We ran r²SCAN+rVV10 on monoclinic MnHfF8 (manganese hafnium fluoride) (C2/c) and found that its maximum local moment m_max is 2.30 μB, its magnetisation μ_0M is 0.00 T and its ferromagnetic stabilization energy relative to the lowest competing magnetic order is -2 meV per magnetic atom.
We ran r²SCAN+U+rVV10 on monoclinic FeOsCl8 (iron osmium chloride) (P2/c) and found that its maximum local moment m_max is 3.86 μB, its magnetisation μ_0M is 0.00 T and its ferromagnetic stabilization energy relative to the lowest competing magnetic order is -51 meV per magnetic atom.
When CrPSe2S (Fdd2) is calculated with PBE, the maximum local moment m_max is 2.76 μB, the magnetisation μ_0M is 0.31 T and the ferromagnetic stabilization energy relative to the lowest competing magnetic order is 36 meV per magnetic atom.
When rhombohedral MnCO3 (R3) is calculated with r²SCAN+U, the maximum local moment m_max is 4.32 μB, the magnetisation μ_0M is 0.00 T and the ferromagnetic stabilization energy relative to the lowest competing magnetic order is -11 meV per magnetic atom. Experimentally, MnCO3 (calcite, R-3c) has an ordered moment of 5 μB (for Mn).
We ran r²SCAN on rhombohedral FePd(CN)2 (R-3m) and found that its maximum local moment m_max is 3.23 μB, its magnetisation μ_0M is 0.00 T, its spin polarization ratio at the Fermi energy (absolute value) is 0.0 % and its ferromagnetic stabilization energy relative to the lowest competing magnetic order is -11.9 meV per magnetic atom.
When scacchite (MnCl2) is calculated with r²SCAN+U+rVV10, the maximum local moment m_max is 4.50 μB, the magnetisation μ_0M is 0.00 T and the ferromagnetic stabilization energy relative to the lowest competing magnetic order is -1 meV per magnetic atom.
We ran PBE on tetragonal intermetallic Pu2RuAg (P4/mmm) and found that its maximum local moment m_max is 5.42 μB, its magnetisation μ_0M is 0.58 T, its spin polarization ratio at the Fermi energy (absolute value) is 43 % and its ferromagnetic stabilization energy relative to the lowest competing magnetic order is -3 meV per magnetic atom.
We ran r²SCAN on UNpO6 (Fmmm) (remark: the magnetic order is undecided) and found that its maximum local moment m_max is 0.92 μB, its magnetisation μ_0M is 0.08 T and its ferromagnetic stabilization energy relative to the lowest competing magnetic order is 0.0 meV per magnetic atom.
We ran r²SCAN on tetragonal LiCr2F6 (lithium chromium fluoride) (P42/mnm) and found that its maximum local moment m_max is 2.94 μB, its magnetisation μ_0M is 0.80 T and its ferromagnetic stabilization energy relative to the lowest competing magnetic order is 1 meV per magnetic atom.
When PbCu6O8 (Fm-3m) is calculated with r²SCAN, the maximum local moment m_max is 0.55 μB, the magnetisation μ_0M is 0.00 T and the ferromagnetic stabilization energy relative to the lowest competing magnetic order is -79 meV per magnetic atom.
We ran r²SCAN on cubic Ba2MnUO6 (barium manganese uranium oxide) (Fm-3m) and found that its maximum local moment m_max is 4.06 μB, its magnetisation μ_0M is 0.39 T and its ferromagnetic stabilization energy relative to the lowest competing magnetic order is 1 meV per magnetic atom.
We ran r²SCAN+U on CrVCl2F4 (C2/c) and found that its maximum local moment m_max is 2.41 μB, its magnetisation μ_0M is 0.00 T and its ferromagnetic stabilization energy relative to the lowest competing magnetic order is -2 meV per magnetic atom.
When monoclinic NaFe2O4 (sodium iron oxide) (P21/m) is calculated with r²SCAN (remark: the magnetic order is undecided), the maximum local moment m_max is 3.68 μB, the magnetisation μ_0M is 0.00 T, the spin polarization ratio at the Fermi energy (absolute value) is 0.0 % and the ferromagnetic stabilization energy relative to the lowest competing magnetic order is -91 meV per magnetic atom.
When LiCa2FeN2 (P42/mnm) is calculated with r²SCAN, the maximum local moment m_max is 2.41 μB, the magnetisation μ_0M is 0.00 T and the ferromagnetic stabilization energy relative to the lowest competing magnetic order is -1 meV per magnetic atom.
When orthorhombic CoSe2 (Pnnm) is calculated with r²SCAN, the maximum local moment m_max is 1.12 μB, the magnetisation μ_0M is 0.22 T, the spin polarization ratio at the Fermi energy (absolute value) is 100 % and the ferromagnetic stabilization energy relative to the lowest competing magnetic order is 56 meV per magnetic atom.
We ran PBE+U on KNi2F6 (Fm-3m) and found that its maximum local moment m_max is 1.59 μB, its magnetisation μ_0M is 0.28 T, its spin polarization ratio at the Fermi energy (absolute value) is 100 % and its ferromagnetic stabilization energy relative to the lowest competing magnetic order is 65 meV per magnetic atom.
We ran r²SCAN on Na2Cu2TeO6 (C2/m) and found that its maximum local moment m_max is 0.65 μB, its magnetisation μ_0M is 0.00 T and its ferromagnetic stabilization energy relative to the lowest competing magnetic order is -15.3 meV per magnetic atom.
We ran r²SCAN on tetragonal Mn4Ge (manganese germanide) (I4/m) and found that its maximum local moment m_max is 3.56 μB, its magnetisation μ_0M is 0.00 T, its spin polarization ratio at the Fermi energy (absolute value) is 0.0 % and its ferromagnetic stabilization energy relative to the lowest competing magnetic order is -188 meV per magnetic atom.
We ran r²SCAN on CeFe3Rh12 (I4/mmm) and found that its maximum local moment m_max is 3.43 μB, its magnetisation μ_0M is 0.64 T, its spin polarization ratio at the Fermi energy (absolute value) is 9 % and its ferromagnetic stabilization energy relative to the lowest competing magnetic order is 11 meV per magnetic atom.
When monoclinic LiAlCrVO7 (C2) is calculated with r²SCAN (remark: the magnetic order is undecided), the maximum local moment m_max is 0.78 μB, the magnetisation μ_0M is 0.09 T and the ferromagnetic stabilization energy relative to the lowest competing magnetic order is 0.0 meV per magnetic atom.
When Fe2AlO4 spinel is calculated with PBE, the maximum local moment m_max is 3.66 μB, the magnetisation μ_0M is 1.44 T, the spin polarization ratio at the Fermi energy (absolute value) is 100 % and the ferromagnetic stabilization energy relative to the lowest competing magnetic order is 11 meV per magnetic atom.
We ran r²SCAN+rVV10 on TiNi3P (P4/nmm) (remark: the magnetic order is undecided) and found that its maximum local moment m_max is 0.47 μB, its magnetisation μ_0M is 0.00 T, its spin polarization ratio at the Fermi energy (absolute value) is 0.0 % and its ferromagnetic stabilization energy relative to the lowest competing magnetic order is -2 meV per magnetic atom.
When orthorhombic Ni2O2(OH) (Cmc21) is calculated with r²SCAN+U, the maximum local moment m_max is 1.65 μB, the magnetisation μ_0M is 0.00 T and the ferromagnetic stabilization energy relative to the lowest competing magnetic order is -8 meV per magnetic atom.
When tetragonal BaCrS2 (barium chromium sulfide) (P4/nmm) is calculated with r²SCAN (remark: the magnetic order is undecided), the maximum local moment m_max is 3.31 μB, the magnetisation μ_0M is 0.00 T, the spin polarization ratio at the Fermi energy (absolute value) is 0.0 % and the ferromagnetic stabilization energy relative to the lowest competing magnetic order is -4 meV per magnetic atom.
When cubic Y4Fe3C3 (yttrium iron carbide) (Pm-3n) is calculated with r²SCAN, the maximum local moment m_max is 1.86 μB, the magnetisation μ_0M is 0.00 T, the spin polarization ratio at the Fermi energy (absolute value) is 0.0 % and the ferromagnetic stabilization energy relative to the lowest competing magnetic order is -267 meV per magnetic atom.
We ran r²SCAN+U on Li2CoFe3O6 (C2/m) and found that its maximum local moment m_max is 3.97 μB.
We ran r²SCAN on tetragonal MoMnB2 (molybdenum manganese boride) (I41md) and found that its maximum local moment m_max is 2.67 μB, its magnetisation μ_0M is 0.79 T, its spin polarization ratio at the Fermi energy (absolute value) is 11 % and its ferromagnetic stabilization energy relative to the lowest competing magnetic order is 5 meV per magnetic atom.
We ran r²SCAN+U on CdMn2O3 (Imm2) and found that its maximum local moment m_max is 4.01 μB, its magnetisation μ_0M is 0.00 T and its ferromagnetic stabilization energy relative to the lowest competing magnetic order is -91 meV per magnetic atom.
We ran r²SCAN on cubic intermetallic FeCo2Pd (Fm-3m) and found that its maximum local moment m_max is 3.06 μB, its magnetisation μ_0M is 1.65 T, its spin polarization ratio at the Fermi energy (absolute value) is 68 % and its ferromagnetic stabilization energy relative to the lowest competing magnetic order is 198 meV per magnetic atom.
When cubic Laves phase GdPt2 is calculated with r²SCAN (remark: the magnetic order is undecided), the maximum local moment m_max is 7.11 μB, the magnetisation μ_0M is 1.47 T, the spin polarization ratio at the Fermi energy (absolute value) is 15 % and the ferromagnetic stabilization energy relative to the lowest competing magnetic order is 1 meV per magnetic atom. In the lab, it shows a saturation moment per atom of 2.26 μB.
When Li2FeF4 (I4/mmm) is calculated with r²SCAN+U, the maximum local moment m_max is 3.45 μB, the magnetisation μ_0M is 0.00 T and the ferromagnetic stabilization energy relative to the lowest competing magnetic order is -33 meV per magnetic atom.
When La2CuNiO6 (R-3) is calculated with r²SCAN, the maximum local moment m_max is 0.72 μB, the magnetisation μ_0M is 0.10 T, the spin polarization ratio at the Fermi energy (absolute value) is 100 % and the ferromagnetic stabilization energy relative to the lowest competing magnetic order is -107 meV per magnetic atom.